Computed values

C14H12N2O2 (Pc) was studied in r2SCAN+rVV10, where its theoretical least direct gap slope with log volume equals -0.61 eV and its hydrostatic bulk modulus equals 10.9 GPa.

Within r²SCAN, SrHfF6 (P2_1/c) is found to have a theoretical least direct gap slope with log volume of -3.21 eV and a hydrostatic bulk modulus of 50.0 GPa.

LiTlF4 (I4_1/a) was studied in r²SCAN, where its theoretical least direct gap slope with log volume equals -4.97 eV and its hydrostatic bulk modulus equals 86.4 GPa.

PdTiTeO6 (P-31c) was studied in r²SCAN, where its theoretical least direct gap slope with log volume equals 0.78 eV, its log moment slope with log volume equals 0.13 and its hydrostatic bulk modulus equals 129 GPa.